DFT results

| Formula | Space group | Method | Drude plasma frequency [eV] | vF,rms [×10⁵ m/s] | Interconnect figure of merit ρλ [×10⁻¹⁶ Ω m²] | Minimum unscreened plasma frequency [eV] | Largest intraband plasma frequency [eV] | Figure of merit ρλ along the optimal transport axis [×10⁻¹⁶ Ω m²] |
|---|---|---|---|---|---|---|---|---|
| NiPt8Cu2 | C2/m | r²SCAN | 3.17 | 2.28 | 13.6 | 2.90 | 3.36 | 11.7 |
| Ru3Rh3Pt | No. 176 | r²SCAN | 4.28 | 2.80 | 8.34 | 3.21 | 5.85 | 4.53 |
| Ti5Sb | No. 189 | r²SCAN | 2.60 | 2.11 | 17.6 | 2.23 | 3.22 | 11.1 |
| TiPd9Sb2 | No. 123 | r²SCAN | 3.08 | 3.04 | 17.1 | 2.37 | 3.38 | 14.3 |